Calculated properties

According to HSE06, V₅Mo intermetallic in Cmmm has a wavenumber of the lowest-lying optical phonon at the Brillouin zone centre (negative if imaginary) of 149.1 cm^-1.

At the r²SCAN level, magnesium zirconium tantalum nitride (Mg₂ZrTa₃N₆) in C2/m shows a magnitude of e²qQ/h at the Zr site of 12.3 MHz and a maximum zirconium nuclear quadrupole resonance (NQR) frequency of 3.56 MHz.